According to r2SCAN+D3(BJ)-ATM, In2Ga2AlSb5 [Imm2] has a volume of the unit cell of 619.4 Å³ and a number of formula units Z of 2.
According to r2SCAN meta-GGA, BaOs2O6 [Fm-3m] has a conventional cell volume of 471.2 Å³ and a number of formula units Z of 4.